| formula | space group | theory | result |
|---|---|---|---|
| Ca3PbSe4 | Pmmm, No. 47 | r2SCAN | unit-cell volume 217.2 Å³; number of atoms in the cell 8 |
| SrCaCd4O6 | C2 | HSE06 | unit cell volume 329.9 Å³; number of formula units Z 2 |
| Cd3Pd3Sb2 | Pm, No. 6 | PBE | unit cell volume (8 atoms) 166.2 Å³ |
| Ba3Sn2 | P43212, No. 96 | r2SCAN | cell volume V (Z = 4) 804.2 Å³; volume per atom 40.21 Å³ |
| FeB-type titanium monosilicide | Pnma, No. 62 | RPBE | unit-cell volume (Z = 4) 121.8 Å³; volume per atom 15.23 Å³ |
| BaI6S3Sr5 | Cm, No. 8 | HSE06+D3 | cell volume V 1159 Å³; number of formula units Z 2; volume per atom 38.63 Å³ |
| As2Ga3InP2 | Pmm2, No. 25 | PET-OMat-S (machine-learned potential) | conventional cell volume 189.0 Å³; number of formula units Z 1; volume per atom 23.63 Å³ |
| Ge2Si2TiZr | C2, No. 5 | r2SCAN | unit cell volume (12 atoms) 194.3 Å³ |
| AlIn3NP3 | P3m1, No. 156 | PBEsol | unit cell volume 171.9 Å³; number of formula units Z 1; volume per atom 21.49 Å³ |
| BaSr2Zn2 | C2/m, No. 12 | r2SCAN | unit cell volume (10 atoms) 387.0 Å³ |
| Ru2Si | Fm-3m | MACE-MPA-0 (machine-learned potential) | conventional cell volume (12 atoms) 181.9 Å³ |
| CoInIrSc | I-4m2, No. 119 | r2SCAN+rVV10 | unit cell volume (Z = 2) 124.4 Å³ |